Simulation summary

formula; symmetry; functional; remark; result
Cu9LaNi3; C2/m; r2SCAN meta-GGA; -; unit cell volume (Z = 2) 337.7 Å³
NaBO2; P21/c; SevenNet-l3i5 (machine-learned potential); -; "unit-cell volume 217.3 Å³; number of formula units Z 4; volume per atom 13.58 Å³"
Mn3MoPd12; P4/mmm; DFT (PBEsol); -; "unit cell volume 230.3 Å³; number of atoms in the cell 16; volume per atom 14.39 Å³"
InGa2AlSb4; R3m; r2SCAN meta-GGA; -; conventional cell volume (hexagonal axes, 24 atoms) 733.2 Å³
CaRhGa2; Pnma; r2SCAN meta-GGA; -; "unit-cell volume (16 atoms) 299.5 Å³; volume per atom 18.72 Å³"
FeO (iron(II) oxide); Cmcm; MACE-MPA-0 (machine-learned potential); doubtful; volume of the conventional unit cell (8 atoms) 103.8 Å³
As2In3S; P-3m1; DFT-LDA; -; cell volume (6 atoms) 129.8 Å³
C2GeSi; P-4m2; PBEsol+D3(BJ); -; "volume of the conventional unit cell 44.01 Å³; number of formula units Z 1; volume per atom 11.00 Å³"
TaSe5; Cmcm; r2SCAN+rVV10; -; "volume of the conventional unit cell 595.9 Å³; number of formula units Z 4"
AlMoNi2; P63/mmc; r2SCAN meta-GGA; -; "conventional cell volume 102.6 Å³; number of atoms in the cell 8"
Cl6KTi3; R-3; r2SCAN+rVV10; -; "unit cell volume (hexagonal axes) 731.1 Å³; number of atoms in the cell 30"
SrZnSb; P63/mmc; PET-OMAD-S (machine-learned potential); -; "volume of the unit cell 161.9 Å³; number of atoms in the cell 6"
AgLiO3Ti; C2/c; HSE06 hybrid DFT; -; "cell volume 256.8 Å³; number of atoms in the cell 24"
O6Pb2SnTi; P4/mmm; DFT (PBEsol); -; unit cell volume (Z = 1) 127.9 Å³
CuLi4O9Si2Ti; P4mm; r2SCAN meta-GGA; -; "unit cell volume 179.5 Å³; number of atoms in the cell 17"
I4Sb2SeSn3; R3m; r2SCAN+rVV10; -; "volume of the conventional unit cell (hexagonal axes) 1090 Å³; number of atoms in the cell 30; volume per atom 36.32 Å³"
AuHf4In; P4/mmm; r2SCAN meta-GGA; -; "unit cell volume 127.3 Å³; number of atoms in the cell 6; volume per atom 21.22 Å³"
antifluorite Na2Se; Fm-3m; WC; -; "unit-cell volume 313.9 Å³; number of atoms in the cell 12"
Si4TiW5; P4/mmm; HSEsol; -; cell volume (Z = 1) 141.6 Å³
IrO6RhSr; P-31c; DFT (PBEsol); -; "volume of the unit cell (18 atoms) 245.9 Å³; volume per atom 13.66 Å³"
GeTiO4; P-4m2; rigid-ion Morse (force field); doubtful: it relaxed to a cell whose proportions differ from the given one's by over 8%; volume of the conventional unit cell (Z = 1) 66.29 Å³
Ir4NiPt; Pm; r2SCAN meta-GGA; -; "cell volume 167.6 Å³; number of formula units Z 2"
Al3As2InP2; Pmm2; DFT (PBE); -; "unit cell volume 187.8 Å³; number of formula units Z 1; volume per atom 23.47 Å³"
NiV7; I4/mmm; DFT (PBEsol); -; "unit cell volume 200.9 Å³; number of atoms in the cell 16"
HgMg4S5; I-4; r2SCAN meta-GGA; -; "volume of the conventional unit cell 464.1 Å³; number of atoms in the cell 20; volume per atom 23.20 Å³"
BaFe2ZrO6; R3; rigid-ion Morse (force field); -; "cell volume V (hexagonal axes) 370.1 Å³; number of formula units Z 3"
Mg2ScTe4; R-3m; r2SCAN+rVV10; -; cell volume V (hexagonal axes, Z = 3) 621.6 Å³
S2Se6SiSn3; P-3m1; PET-OMAD-S+D3(BJ) (machine-learned potential); -; "volume of the conventional unit cell 263.0 Å³; number of formula units Z 1; volume per atom 21.92 Å³"
Hf9NbO3Ta2; P-3m1; PET-OMat-S (machine-learned potential); -; "conventional cell volume 263.5 Å³; number of formula units Z 1"
La2Ge; P63/mmc; DFT (PBE); -; conventional cell volume (Z = 2) 171.0 Å³
montroydite (HgO); Pnma; r2SCAN meta-GGA; -; conventional cell volume (Z = 4) 133.9 Å³
Tl3AlF6 (thallium hexafluoroaluminate); R-3; r2SCAN meta-GGA; -; "cell volume V (hexagonal axes) 516.0 Å³; number of formula units Z 3"